Calculated properties

TaVMo₂ (Pmma, no. 51); r2SCAN meta-GGA; volume: 15.5 Å³ per atom
elemental silicon (Si), Oᵢ–S_Si center; HSE06 hybrid DFT; transition level above valence band (+2/+1): 0.49 eV; transition level below conduction band (+2/+1): 0.66 eV; transition level above valence band (+1/0): 0.81 eV; transition level below conduction band (+1/0): 0.33 eV
W6GeSi (Pm-3); rMS-RPBEl; volume: 15.0 Å³ per atom
RbPt2Se3 (R-3m), electrons; HSE06 + spin-orbit coupling; Seebeck coefficient at 600 K (doping 1e+18 per cm³): -570 μV/K; Seebeck coefficient at 600 K (doping 1e+19 per cm³): -373 μV/K; Seebeck coefficient at 600 K (doping 1e+20 per cm³): -187 μV/K; Seebeck coefficient at 600 K (doping 1e+21 per cm³): -54 μV/K
Ag₃SF (C2/m, no. 12); HSE06 hybrid DFT; calculated band gap: 0.60 eV
TiMoB (Cmcm, no. 63); r2SCAN meta-GGA; resistivity times mean free path along worst axis: 24.3 ×10⁻¹⁶ Ω m²
P-copper(I) tetrathiomolybdate, Va_Mo defect; r²SCAN+rVV10 with HSE06 band edges; unpaired electrons (charge +1): 1; unpaired electrons (charge 0): 0.00; unpaired electrons (charge -1): 1
CdSn₇O₈ (Pmm2, no. 25), nanosheet, 2 layers; r²SCAN+rVV10; cleavage energy: 0.67 J/m²
orthorhombic GeS2 (Fdd2), Al on Ge's site, site 8a at 0 0 0, in the growth that favours it most; r²SCAN+rVV10 with HSE06 band edges; formation energy with Fermi level at valence band top (charge +1): 1.01 eV; formation energy with Fermi level at valence band top (charge 0): 1.07 eV; formation energy with Fermi level at valence band top (charge -1): 2.16 eV
KB₃SeO₇ (P2₁/c, no. 14); r2SCAN meta-GGA; hole mass (at 23° from [101]): 4.2 m_e; hole mass (at 11° from [10−1]): 13 m_e
TaRuIrCo (Pmmm, no. 47); SCAN+rVV10; density of states within about 0.2 eV of the Fermi level: 0.732 states/eV per atom; mean Fermi velocity: 4.224 10⁵ m/s
Y₂AtCl₂ (C2/m, no. 12); r²SCAN+rVV10 shifted to the HSE06 gap; refractive index at long wavelengths: 2.84; electronic permittivity: 8.06; refractive index at 589 nm: 2.20; birefringence at long wavelengths: 0.285; birefringence at 589 nm: 1.955; onset of direct absorption at 1 per μm: 1.33 eV
TbPO4 (I41/amd), Hf on Tb's site; r²SCAN with HSE06 band edges; unpaired electrons outside 4f shells (charge +1): 0.00; unpaired electrons outside 4f shells (charge 0): 1; unpaired electrons outside 4f shells (charge -1): 2
TmLuCu₂O₂Se₂ (P4mm, no. 99); HSE06 hybrid DFT (remark: 4f levels left out); calculated least direct gap: 2.28 eV
SnGeBi4Se8, sheet, +1% biaxial strain in its plane; HSEsol (remark: doubtful: the gap is so narrow that the bands may be crossed or inverted); calculated smallest direct gap: 0.379 eV
Cu2HgGeTe2S2 (Fmm2), electrons; HSE06 + spin-orbit coupling; Seebeck coefficient at 300 K (doping 1e+18 per cm³): -303 μV/K; Seebeck coefficient at 300 K (doping 1e+19 per cm³): -129 μV/K; Seebeck coefficient at 300 K (doping 1e+20 per cm³): -44 μV/K